First-principles data

crystal	space group	system	theory	result
tetragonal PdMgCa2	#123	-	r2SCAN	palladium electric field gradient (EFG) asymmetry parameter 0.00; Pd quadrupolar coupling magnitude 37.8 MHz; highest ν_NQR(Pd) 11.3 MHz
monoclinic MnScCl5	#15	↑↑↓↓ spin order	HSE06	calculated Eg 4.50 eV